magnesium tetrahydroborate (Mg(BH4)2) (F222); r²SCAN with spin–orbit coupling; valence spin splitting: 0.00 meV; conduction spin splitting: 0.00 meV
B3Cr5 (I4/mcm); DFT-r2SCAN; thermal expansion at 300 K (a): 4.8 ppm/K; thermal expansion at 300 K (b): 4.8 ppm/K; thermal expansion at 300 K (c): 8.3 ppm/K; vs expt.: linear thermal expansion coefficient 13.7 10⁻⁶/K (300 to 1300 K)
Tl3CoBr6 (Cmc21); r²SCAN+U+rVV10; site moments (Co): 2.57 μB
BaCaIn2Sn2 (P-3m1); DFT-r2SCAN; electrons per atom (filled shells, Ba 5p): 5.9; band centre from the Fermi level (filled shells, Ba 5p): -14.07 eV; electrons per atom (filled shells, In 5s): 1.3; band centre from the Fermi level (filled shells, In 5s): -5.74 eV; electrons per atom (filled shells, In 5p): 2.4; band centre from the Fermi level (filled shells, In 5p): -2.68 eV